DFT results

With DFT-r2SCAN, we obtain for crystalline NiW on a-ZrO2, with 2 interfacial O atoms per nm² (remark: a learned potential made the glass; this method failed its lab check) an effective work function of 4.228 eV.

Calculations on La3Ir on a-SiO2 with DFT-r2SCAN (remark: a learned potential made the glass) yield an effective work function of 2.935 eV and a work function of the parted electrode of 2.584 eV.